First-principles data

Crystal	Symmetry	Functional	Remark	Magnetic moment [μB/formula unit]
anti-Ruddlesden–Popper Ba4As2O	-	HSEsol	-	0.00
cubic FeCr2O4 (iron chromite)	Fd-3m, #227	r²SCAN+D3	D3 may have made this false; in its own antiferromagnetic order	0.00
monoclinic LaCoO3 (lanthanum cobaltite)	Cm, #8	r²SCAN+U	-	0.00
Rb5I4Br	Amm2	DFT-r2SCAN	-	0.00
CsCoO2	Cmcm	DFT-r2SCAN	-	0.00
monoclinic chromium protactinium sulfide CrPaS4	C2/c, #15	DFT-r2SCAN	-	3.0
orthorhombic potassium zinc oxide K2ZnO2	Ibam, #72	DFT-HSE06	-	0.00
tetragonal iron beryllium silicide Fe2BeSi	I4/mmm, #139	DFT-r2SCAN	-	0.00
orthorhombic platinum nickel phosphide Pt6Ni5P	Immm, #71	DFT-r2SCAN	-	5.5
Co3Mn3Ge2Te4	P-6m2	DFT-r2SCAN	the magnetic order is undecided	14.47
tetragonal LiAgZnSiO4	I-4, #82	DFT-r2SCAN	-	0.00
cubic platinum indium antimonide Pt6InSb	Fm-3m, #225	DFT-r2SCAN	-	0.00
rhombohedral chromium molybdenum iodide CrMoI6	R3, #146	r²SCAN+rVV10	-	6.0
monoclinic calcium titanium rhenium oxide Ca2TiReO6	C2/m, #12	DFT-r2SCAN	-	0.00
monoclinic CsNa2Fe3(P2O7)2Cl	C2/c, #15	r²SCAN+U	-	0.00
Sr3Co6Ge4P2	Immm	DFT-PBE	another spin order may be lower	1.47